We ran r²SCAN+rVV10 on YInBi in I4/mmm and found that its states at Fermi level with spin-orbit coupling is 0.50 per eV per atom.

We ran r2SCAN meta-GGA on ordered W$_{0.875}$Mo$_{0.125}$ in R$\bar{3}$m and found that its states at Fermi level with spin-orbit coupling is 0.38 per eV per atom.